compound & space group & system & method & remark & substitution energy [eV] \\
\hline
Ca$_{3}$SnF$_{2}$ & Cmcm, No. 63 & silver at the calcium position ($\mathrm{Ag_{Ca}}$) (4-fold site), 1 out of 12 & DFT-LDA & - & 3.45 \\
V$_{6}$AlGe & Pm$\bar{3}$, No. 200 & lead at the germanium position ($\mathrm{Pb_{Ge}}$), 1 out of 4 & DFT (PBEsol) & - & 2.19 \\
Mg$_{6}$IrZn & I4/mmm, No. 139 & cadmium at the zinc position ($\mathrm{Cd_{Zn}}$), 1 out of 9 & optB88-vdW & doubtful: it includes the strain energy of another functional's geometry & 0.14 \\
PdNiF$_{6}$ & R$\bar{3}$, No. 148 & platinum at the nickel position ($\mathrm{Pt_{Ni}}$), 1 out of 4 & SCAN+rVV10 & doubtful: it includes the strain energy of another functional's geometry & 3.44 \\
rhombohedral perovskite LaCuO$_{3}$ & - & fluorine at the oxygen position ($\mathrm{F_{O}}$), 1 out of 24 & DFT-LDA & doubtful: it includes the strain energy of another functional's geometry & -1.53 \\
Sr$_{7}$H$_{12}$Cl$_{2}$ & P$\bar{6}$, No. 174 & potassium at the strontium position ($\mathrm{K_{Sr}}$) (3-fold site), 1 out of 14 & HSE06 hybrid DFT & doubtful: it includes the strain energy of another functional's geometry & 4.22 \\
Ta2Co & I4/mcm & Ir substituting for Co, 1 in 8 & DFT (PBEsol) & - & -0.40 \\
Cd2SSe & Pmm2 & Bi substituting for S (site 2 of 2), 1 in 6 & r2SCAN meta-GGA & - & 2.97 \\
Sr$_{3}$InRhO$_{6}$ & R$\bar{3}$c, No. 167 & ruthenium at the rhodium position ($\mathrm{Ru_{Rh}}$), 1 out of 4 & WC & doubtful: it includes the strain energy of another functional's geometry & 0.43 \\
kesterite copper zinc germanium sulfide & I$\bar{4}$, No. 82 & sodium at the zinc position ($\mathrm{Na_{Zn}}$), 1 out of 4 & r2SCAN meta-GGA & - & 0.32 \\
Ti2ZnN & P63/mmc & F substituting for N, 1 in 8 & MS-PBEl & doubtful: it includes the strain energy of another functional's geometry & 1.34 \\
hexagonal MnCoGe & P6$_{3}$/mmc, No. 194 & vanadium at the manganese position, 1 out of 12 & DFT (PBEsol) & doubtful & -0.35 \\
Ru$_{3}$CoAl$_{4}$ & P4/mmm, No. 123 & gallium at the cobalt position ($\mathrm{Ga_{Co}}$), 1 out of 4 & HSE06 hybrid DFT & - & -0.29 \\
Ag$_{4}$TeO$_{4}$S & P2$_{1}$3, No. 198 & carbon at the sulfur position ($\mathrm{C_{S}}$), 1 out of 4 & DFT (PBEsol) & doubtful & 3.52 \\
CsKSiH$_{6}$ & F$\bar{4}$3m, No. 216 & antimony at the silicon position ($\mathrm{Sb_{Si}}$), 1 out of 8 & DFT (PBEsol) & - & 3.08 \\
Cd$_{4}$Hg$_{3}$Te$_{7}$ & R3m, No. 160 & magnesium at the cadmium position ($\mathrm{Mg_{Cd}}$) (site 3 of 4), 1 out of 12 & PET-OMat-S (machine-learned potential) & - & -0.82 \\
C40 tungsten disilicide & - & bismuth at the silicon position ($\mathrm{Bi_{Si}}$), 1 out of 18 & TM & doubtful: it includes the strain energy of another functional's geometry & 5.10 \\
Ta3N5 & Cmcm & Re substituting for Ta (site 2 of 2), 1 in 18 & DFT (PBEsol) & - & 4.28 \\
Pb3SSeTe & P3m1 & As substituting for Se (site 2 of 2), 1 in 6 & DFT (PBEsol) & doubtful & 1.51 \\
MgCd3Hg2Te6 & P1 & Ga substituting for Hg (site 1 of 2), 1 in 4 & HSE06 hybrid DFT & doubtful: it includes the strain energy of another functional's geometry & 0.49 \\
silver hexafluorotantalate & P4$_{2}$/mcm, No. 132 & chlorine at the fluorine position ($\mathrm{Cl_{F}}$) (site 1 of 2), 1 out of 24 & r2SCAN meta-GGA & - & 2.22 \\
A15 Cr$_{3}$Rh & - & iron at the rhodium position ($\mathrm{Fe_{Rh}}$), 1 out of 8 & TPSS & doubtful: it includes the strain energy of another functional's geometry & 3.41 \\
TaCo2Al & Fm-3m & Fe substituting for Al, 1 in 8 & MACE-MPA-0 (machine-learned potential) & - & 1.56 \\
ordered Ba$_{2}$AuAs$_{0.5}$P$_{0.5}$ & P2/m, No. 10 & tellurium at the phosphorus position ($\mathrm{Te_{P}}$), 1 out of 4 & PET-OMat-S (machine-learned potential) & - & -1.41 \\